Computed values

AM05 predicts that Mn2FeAl in Fm-3m, No. 225 (remark: not the ground state) has a total spin moment per formula unit of 7.04 μB.
r2SCAN+U predicts that Ba4Y2Fe2O11 in Pmc21, No. 26 has a total spin moment per formula unit of 0.00 μB.